Computed values

Crystal	Space group	Functional	Result
K$_2$PtSb$_2$	Cmcm, no. 63	r2SCAN meta-GGA	unit cell volume 653.2 Å³; number of atoms in the cell 20
Nb2V2B3	C2/m	r2SCAN meta-GGA	unit-cell volume (Z = 2) 172.0 Å³
MgNiMnO$_4$	P4$_1$22, no. 91	r2SCAN+U	volume of the conventional unit cell 286.2 Å³; number of formula units Z 4
A-type scandium(III) oxide	-	GGA-PBEsol	cell volume 54.03 Å³; number of formula units Z 1; volume per atom 10.81 Å³
Au$_6$CuAl$_2$	Fmmm, no. 69	PET-OMat-S (machine-learned potential)	conventional cell volume (Z = 4) 595.4 Å³
Ga$_8$Te$_2$Se$_3$S$_3$	Cm, no. 8	r2SCAN+D3(BJ)	unit-cell volume 797.3 Å³; number of formula units Z 2
Zn$_4$S$_2$SeTe	I$\bar{4}$2m, no. 121	SevenNet-l3i5 (machine-learned potential)	conventional cell volume 372.6 Å³; number of formula units Z 2
CsPd$_5$PbS$_2$	P4/mmm, no. 123	GGA-PBEsol	volume of the unit cell 176.3 Å³; number of atoms in the cell 9
In3Al2As5	C2/m	r2SCAN meta-GGA	conventional cell volume 421.6 Å³; number of formula units Z 2; volume per atom 21.08 Å³
GeTiO$_4$	Cmmm, no. 65	MACE-MPA-0+D3(BJ) (machine-learned potential)	volume of the conventional unit cell 120.2 Å³; number of formula units Z 2; volume per atom 10.02 Å³
Na$_2$WO$_4$ (disodium tungstate)	I$\bar{4}$2d, no. 122	HSE06 hybrid DFT	unit-cell volume 481.6 Å³; number of formula units Z 4
ZrNiGa	P$\bar{6}$2m, no. 189	r2SCAN meta-GGA	unit-cell volume 139.9 Å³; number of atoms in the cell 9
KPt$_3$Ga$_2$	P6/mmm, no. 191	r2SCAN meta-GGA	unit cell volume (6 atoms) 110.2 Å³; volume per atom 18.37 Å³
Ag2GaBSe4	I-4	r2SCAN+D3(BJ)	volume of the conventional unit cell (16 atoms) 345.4 Å³
In$_3$Al$_2$GaZn$_3$O$_{12}$	Cm, no. 8	GGA-PBEsol	volume of the unit cell 478.5 Å³; number of atoms in the cell 42; volume per atom 11.39 Å³
Zn$_2$P	Fm$\bar{3}$m, no. 225	r2SCAN+rVV10	cell volume V (Z = 4) 202.9 Å³